First-principles data

Compound & Symmetry & Method & Remark & Photon energy at which absorption reaches 1 per μm [eV] \\
\hline
barium praseodymium gold sulfide BaPrAuS$_{3}$ & Cmcm, orthorhombic & r2SCAN+rVV10 with independent particles and HSE06's gap, where absorption reaches 1 per μm & by direct transitions alone, 0.34 eV above the indirect gap & 2.64 \\